Simulation summary

1. Pd₂CaSi [Pnma]: DFT-r2SCAN imaginary part of the interband dielectric function at 3 eV 9.6, imaginary part of the interband dielectric function at 5 eV 4.9
2. Al₄Zn₃AgCa₂ [P4̄m2]: DFT-r2SCAN imaginary part of the interband dielectric function at 3 eV 15, imaginary part of the interband dielectric function at 5 eV 4.9
3. Ho3Ru2Ge3 [Cmcm]: DFT-r2SCAN imaginary part of the interband dielectric function at 0.5 eV 18, imaginary part of the interband dielectric function at 0.75 eV 26, imaginary part of the interband dielectric function at 1 eV 31, imaginary part of the interband dielectric function at 1.25 eV 27, imaginary part of the interband dielectric function at 1.5 eV 22, imaginary part of the interband dielectric function at 2 eV 14
4. Ni₄MgSi₆ [I4̄2m]: DFT-r2SCAN imaginary part of the interband dielectric function at 3 eV 18, imaginary part of the interband dielectric function at 5 eV 10
5. La2Zn4InSi3 [P-4m2]: DFT-r2SCAN imaginary part of the interband dielectric function at 3 eV 19, imaginary part of the interband dielectric function at 5 eV 7.6
6. AgGa5Bi [P4/mmm]: DFT-r2SCAN imaginary part of the interband dielectric function at 3 eV 8.3, imaginary part of the interband dielectric function at 5 eV 3.3
7. skutterudite Os₄SrSb₁₂: DFT-r2SCAN imaginary part of the interband dielectric function at 3 eV 24, imaginary part of the interband dielectric function at 5 eV 12
8. ThSi2-type YSi2 [I41/amd]: DFT-r2SCAN imaginary part of the interband dielectric function at 3 eV 12, imaginary part of the interband dielectric function at 5 eV 9.4
9. Mo₂Gd₂C₃ [C2/m]: DFT-r2SCAN imaginary part of the interband dielectric function at 0.5 eV 54, imaginary part of the interband dielectric function at 0.75 eV 39, imaginary part of the interband dielectric function at 1 eV 33, imaginary part of the interband dielectric function at 1.25 eV 29, imaginary part of the interband dielectric function at 1.5 eV 20, imaginary part of the interband dielectric function at 2 eV 14
10. Ga₄Zn₅Mg₂ [Immm]: DFT-r2SCAN imaginary part of the interband dielectric function at 0.5 eV 108, imaginary part of the interband dielectric function at 0.75 eV 99, imaginary part of the interband dielectric function at 1 eV 80, imaginary part of the interband dielectric function at 1.25 eV 63, imaginary part of the interband dielectric function at 1.5 eV 54, imaginary part of the interband dielectric function at 2 eV 41
11. Zr₅Hf [Cmmm]: DFT-r2SCAN imaginary part of the interband dielectric function at 0.5 eV 24, imaginary part of the interband dielectric function at 0.75 eV 31, imaginary part of the interband dielectric function at 1 eV 30, imaginary part of the interband dielectric function at 1.25 eV 28, imaginary part of the interband dielectric function at 1.5 eV 26, imaginary part of the interband dielectric function at 2 eV 17
12. SnTa₄ [C2/m]: DFT-r2SCAN imaginary part of the interband dielectric function at 3 eV 18, imaginary part of the interband dielectric function at 5 eV 16
13. LaIn2Al [P4/mmm]: DFT-r2SCAN imaginary part of the interband dielectric function at 0.5 eV 29, imaginary part of the interband dielectric function at 0.75 eV 17, imaginary part of the interband dielectric function at 1 eV 28, imaginary part of the interband dielectric function at 1.25 eV 49, imaginary part of the interband dielectric function at 1.5 eV 43, imaginary part of the interband dielectric function at 2 eV 26
14. CuPtRhHf [Pmmm]: DFT-r2SCAN imaginary part of the interband dielectric function at 0.5 eV 7.7, imaginary part of the interband dielectric function at 0.75 eV 9.6, imaginary part of the interband dielectric function at 1 eV 13, imaginary part of the interband dielectric function at 1.25 eV 17, imaginary part of the interband dielectric function at 1.5 eV 24, imaginary part of the interband dielectric function at 2 eV 36
15. La2W3Si4 [P21/c]: DFT-r2SCAN imaginary part of the interband dielectric function at 3 eV 17, imaginary part of the interband dielectric function at 5 eV 11
16. Sr3Ga4Sn2 [C2/m]: DFT-r2SCAN imaginary part of the interband dielectric function at 3 eV 15, imaginary part of the interband dielectric function at 5 eV 5.8
17. Y4Ni4In [C2/m]: DFT-r2SCAN imaginary part of the interband dielectric function at 3 eV 11, imaginary part of the interband dielectric function at 5 eV 5.0
18. Pt₂ZrMgSr [I4̄m2]: DFT-r2SCAN imaginary part of the interband dielectric function at 0.5 eV 57, imaginary part of the interband dielectric function at 0.75 eV 34, imaginary part of the interband dielectric function at 1 eV 25, imaginary part of the interband dielectric function at 1.25 eV 15, imaginary part of the interband dielectric function at 1.5 eV 14, imaginary part of the interband dielectric function at 2 eV 14
19. Fe₄Si [I4/m]: DFT-r2SCAN imaginary part of the interband dielectric function at 0.5 eV 75, imaginary part of the interband dielectric function at 0.75 eV 38, imaginary part of the interband dielectric function at 1 eV 26, imaginary part of the interband dielectric function at 1.25 eV 21, imaginary part of the interband dielectric function at 1.5 eV 18, imaginary part of the interband dielectric function at 2 eV 17
20. Zn₃Pd₂Ni [P3̄m1]: DFT-r2SCAN imaginary part of the interband dielectric function at 0.5 eV 41, imaginary part of the interband dielectric function at 0.75 eV 25, imaginary part of the interband dielectric function at 1 eV 15, imaginary part of the interband dielectric function at 1.25 eV 13, imaginary part of the interband dielectric function at 1.5 eV 13, imaginary part of the interband dielectric function at 2 eV 13
21. RuScSb [P6̄2m]: DFT-r2SCAN imaginary part of the interband dielectric function at 0.5 eV 9.3, imaginary part of the interband dielectric function at 0.75 eV 24, imaginary part of the interband dielectric function at 1 eV 18, imaginary part of the interband dielectric function at 1.25 eV 18, imaginary part of the interband dielectric function at 1.5 eV 18, imaginary part of the interband dielectric function at 2 eV 17
22. GaCuCaSr [Amm2]: DFT-r2SCAN imaginary part of the interband dielectric function at 0.5 eV 25, imaginary part of the interband dielectric function at 0.75 eV 30, imaginary part of the interband dielectric function at 1 eV 22, imaginary part of the interband dielectric function at 1.25 eV 16, imaginary part of the interband dielectric function at 1.5 eV 14, imaginary part of the interband dielectric function at 2 eV 8.6
23. Zn₁₆IrY₂ [R3m]: DFT-r2SCAN imaginary part of the interband dielectric function at 0.5 eV 122, imaginary part of the interband dielectric function at 0.75 eV 70, imaginary part of the interband dielectric function at 1 eV 55, imaginary part of the interband dielectric function at 1.25 eV 36, imaginary part of the interband dielectric function at 1.5 eV 26, imaginary part of the interband dielectric function at 2 eV 19
24. Hf3MnCo2 [P4/mmm]: DFT-r2SCAN imaginary part of the interband dielectric function at 0.5 eV 30, imaginary part of the interband dielectric function at 0.75 eV 23, imaginary part of the interband dielectric function at 1 eV 20, imaginary part of the interband dielectric function at 1.25 eV 17, imaginary part of the interband dielectric function at 1.5 eV 19, imaginary part of the interband dielectric function at 2 eV 17